Computed values

formula & symmetry & theory & plasma frequency [eV] & rms Fermi velocity [×10⁵ m/s] & resistivity times mean free path [×10⁻¹⁶ Ω m²] & lowest plasma frequency [eV] & highest plasma frequency [eV] & resistivity times mean free path along best axis [×10⁻¹⁶ Ω m²] \\
\hline
Ca2ScPt7Ge3 & I-4m2, no. 119 & DFT-r2SCAN & 2.94 & 4.56 & 28.0 & 1.31 & 3.49 & 20.2 \\